rhombohedral Al2PdMgSc4 (R-3m) by r²SCAN → G 43.8 GPa, Young's modulus 111 GPa, Poisson's ratio ν 0.27, ρ_calc 3.81 g/cm3, incompressibility K 80.2 GPa, universal anisotropy 1.1
Ce2IrIn8 (P4/mmm), (113) surface, ending in 2 In over CeIn by r²SCAN → work function Φ 3.84 eV